formula  space group  theory  result
NaAlGe  P4/nmm  r2SCAN  cell volume V 125.9 Å³; number of formula units Z 2
Ga4AlPAs4  R3m, rhombohedral  MACE-MPA-0 (machine-learned potential)  unit cell volume (hexagonal axes) 689.5 Å³; number of atoms in the cell 30
MgFeCrO4  Imma  r2SCAN+U  volume of the unit cell 296.8 Å³; number of atoms in the cell 28
In3Bi3TeSe5  Cm, monoclinic  PBEsol  volume of the unit cell 697.7 Å³; number of atoms in the cell 24
PdSbAs  P213  r2SCAN+rVV10  cell volume V (Z = 4) 244.6 Å³
HfMo2Si3C6  P3m1, trigonal  PET-OMat-S (machine-learned potential)  unit-cell volume 145.5 Å³; number of atoms in the cell 12
Ni2GeSi  Pmm2  PBEsol  unit cell volume 48.18 Å³; number of atoms in the cell 4; volume per atom 12.05 Å³
SnSi2N4  P21/m, monoclinic  PBEsol  unit-cell volume 172.6 Å³; number of atoms in the cell 14
vacancy-ordered double perovskite Tl2ZrCl6  Fm-3m  r2SCAN  unit cell volume 1021 Å³; number of formula units Z 4
Ta2NbCN2  Pm, monoclinic  MACE-MPA-0 (machine-learned potential)  unit cell volume 70.08 Å³; number of atoms in the cell 6; volume per atom 11.68 Å³
MoAl2B2  Imm2, orthorhombic  PBEsol  volume of the unit cell 123.8 Å³; number of formula units Z 2
Ca3Mg4La  P4/mmm, tetragonal  r2SCAN  conventional cell volume (8 atoms) 252.1 Å³
ferroelectric LiTaO3  R3c  r2SCAN+rVV10  cell volume V (hexagonal axes, Z = 6) 312.0 Å³; volume per atom 10.40 Å³
Zn2GaSbN4  I-4  r2SCAN+D4  unit cell volume (Z = 2) 197.1 Å³
Sr2Pd4As3  I-4m2, tetragonal  SevenNet-l3i5 (machine-learned potential)  unit cell volume 386.5 Å³; number of atoms in the cell 18
Cu4Al7TiS16  R-3m, rhombohedral  r2SCAN  unit cell volume (hexagonal axes) 1465 Å³; number of atoms in the cell 84
zinc-blende AlP  F-43m  PET-OMAD-S+D3(BJ) (machine-learned potential)  cell volume V 159.7 Å³; number of atoms in the cell 8
CaCuOTe  Pmmm, orthorhombic  SevenNet-l3i5 (machine-learned potential)  unit cell volume (4 atoms) 89.82 Å³
Cs2AgBiBr6  Fm-3m  PBEsol+D3(BJ)  volume of the conventional unit cell 1348 Å³; number of atoms in the cell 40
SrHfPt  P4/nmm, tetragonal  MS0  unit cell volume (6 atoms) 161.3 Å³
Ga4AlAs5  I-4, tetragonal  SCAN  unit cell volume (20 atoms) 456.4 Å³
InPd4Bi3  Imm2  r2SCAN  unit cell volume 350.6 Å³; number of atoms in the cell 16
Li2RhGa  F-43m  SCAN+rVV10  conventional cell volume (16 atoms) 205.0 Å³
ScZrP  P4/nmm, tetragonal  MACE-MPA-0 (machine-learned potential)  conventional cell volume (Z = 2) 111.7 Å³
K2Ag4Cr3O12  P1  r2SCAN+U  unit-cell volume 331.8 Å³; number of atoms in the cell 21; volume per atom 15.80 Å³
VP  Fm-3m  PET-MAD-S 1.6 (machine-learned potential)  conventional cell volume 111.6 Å³; number of atoms in the cell 8
Ti2CoPd  Cmmm, orthorhombic  r2SCAN+rVV10  cell volume V (8 atoms) 111.5 Å³; volume per atom 13.94 Å³
Sn7S3Se4  R3m  PBEsol  cell volume V (hexagonal axes) 1055 Å³; number of formula units Z 3
scandium(III) telluride  Immm, orthorhombic  r2SCAN  conventional cell volume 308.0 Å³; number of formula units Z 2; volume per atom 30.80 Å³
Li2Al4Te7  C2, monoclinic  r2SCAN  unit cell volume 809.9 Å³; number of formula units Z 2
LiMgFeF6  Pc, monoclinic  r2SCAN+U  unit cell volume 200.7 Å³; number of formula units Z 2; volume per atom 11.15 Å³
Zr8C2SO  C2/m, monoclinic  HSE06  unit-cell volume (24 atoms) 421.0 Å³